formula, space group, system, method, remark, result
HfNH, #216, -, r2SCAN, -, r2SCAN gap without the coupling 2.40 eV
SrMgF₄ (strontium magnesium fluoride), #36, "Li substituting for Mg, in the growth that favours it most", r²SCAN with HSE06 band edges, further charges may be stable, formation energy with Fermi level in mid gap -1.03 eV
Ag₂Cr₃TaS₈, #166, -, r²SCAN shifted to the HSE06 gap, -, refractive index at 589 nm (across c) 3.37; refractive index at 589 nm (along c) 3.40
HfVO₄, #109, "+1.5% uniaxial strain along [100], other dimensions held", r2SCAN, -, mean distance to the nearest neighbour 1.942 Å; shortest distance from V to its first shell of neighbours 1.906 Å; longest distance from V to its first shell of neighbours 2.045 Å
Pb₂ZrTiO₆ (PZT 50/50), #8, "-4.5% biaxial strain in the (010) plane, other dimensions held", r2SCAN, -, lowest optical phonon at the zone centre (negative if imaginary) 35.96 cm⁻¹
Pb₄Zr₃TiO₁₂ (PZT 75/25), #8, "vacancy on the O sublattice, site 2a at 0.2 0 0.1, in the growth that favours it most", r²SCAN with HSE06 band edges, "further charges may be stable; The perfect crystal gains by a distortion that a defect or a carrier set off in another calculation, so it is probably unstable at 0 K, and these numbers are for the undistorted form", formation energy with Fermi level in mid gap 0.68 eV
Pb₂MgBr₆, #12, -, r²SCAN+rVV10, -, volume 29.7 Å³ per atom
EuAu₂Si₂, #139, "(0 0 1) facet, terminated by 2 Au, with Si beneath", r2SCAN, -, work function 4.20 eV
sursassite Mn₂Al₃Si₃O₁₁(OH)₃, -, -, r²SCAN+U, in its own antiferromagnetic order, net moment 0.00 μB per atom
Pb₅CdS₆, #164, "In substituting for Cd, 1 in 4", r2SCAN, -, computed widest gap near the Fermi level 0.627 eV; computed gap between filled and empty levels 0.000 eV
SrCa₂WO₆, #146, -, r2SCAN, signs depend on the cell's orientation, ions' part of the Pockels coefficient (r33) -4.90 pm/V; ions' part of the Pockels coefficient (r13) -2.09 pm/V; ions' part of the Pockels coefficient (r51) -1.20 pm/V; ions' part of the Pockels coefficient (r22) 0.70 pm/V; ions' part of the Pockels coefficient (r11) -0.08 pm/V; ions' part of the Pockels coefficient (r41) 0.04 pm/V
Mn₃In₂O₈, #12, -, r²SCAN+U, -, magnetisation 0.24 T; spin polarisation at Fermi level 100 %